{"compound": "Hf3NbN4", "space_group": "R-3m", "method": "DFT-PBE", "cell volume V (hexagonal axes) [Å³]": 275.8, "number of formula units Z": 3}
{"compound": "hafnium niobium nitride HfNb₅N₆", "space_group": "No. 187", "method": "DFT-PBE", "volume of the unit cell (Z = 1) [Å³]": 131.4, "volume per atom [Å³]": 10.95}
{"compound": "yttrium scandium copper oxide YScCu₂O₄", "space_group": "No. 164", "method": "DFT (r2SCAN)", "volume of the unit cell [Å³]": 112.9, "number of atoms in the cell": 8, "volume per atom [Å³]": 14.11}
{"compound": "mercury tin arsenide HgSn₂As₂", "space_group": "No. 164", "method": "r2SCAN+rVV10", "unit cell volume [Å³]": 146.8, "number of atoms in the cell": 5}
{"compound": "Pd-Au compound Pd₅Au₄", "space_group": "No. 12", "method": "EAM (force field)", "unit-cell volume [Å³]": 282.8, "number of formula units Z": 2}
{"compound": "Ga3AlAs2Bi2", "space_group": "Cmm2", "method": "r2SCAN+rVV10", "volume of the unit cell (16 atoms) [Å³]": 429.0}
{"compound": "alpha-Bi₂O₅Se", "method": "MACE-MPA-0+D3(BJ) (machine-learned potential)", "volume of the unit cell (Z = 8) [Å³]": 1033, "volume per atom [Å³]": 16.14}
{"compound": "Au-Li-Pd compound Au₄LiPd₂", "space_group": "No. 71", "method": "DFT (r2SCAN)", "unit-cell volume (14 atoms) [Å³]": 225.8}
{"compound": "strontium ruthenium aluminum oxide Sr₂RuAlO₆", "space_group": "No. 225", "method": "hybrid DFT (HSE06)", "remark": "not the ground state", "unit cell volume (Z = 4) [Å³]": 454.1}
{"compound": "Co-Ni-Pd compound Co₂NiPd", "space_group": "No. 25", "method": "TPSS", "volume of the conventional unit cell [Å³]": 47.17, "number of formula units Z": 1}
{"compound": "α-lead tetragermanate", "method": "DFT (r2SCAN)", "unit cell volume (Z = 3) [Å³]": 538.9}
{"compound": "Ca-In-Sn compound Ca₂InSn", "space_group": "No. 123", "method": "DFT (r2SCAN)", "volume of the unit cell [Å³]": 110.8, "number of formula units Z": 1}